Calculated properties

crystal  space group  theory  result
PbGeSi4  P3m1  DFT-PBEsol  conventional cell volume 139.4 Å³; number of formula units Z 1
lithium magnesium iridium oxide (LiMgIrO4)  Imma  DFT-r2SCAN  unit cell volume (28 atoms) 307.2 Å³